DFT results

Within a search for surface states (r2SCAN+rVV10), Ag₂GeS₃ [Cmc2₁, #36] is found to have a theoretical energy depth to which empty surface states extend into the bandgap of 0.00 eV, a theoretical extent of occupied surface states into the band gap of 0.00 eV and a theoretical combined extension of occupied and unoccupied surface states into the gap of 0.00 eV.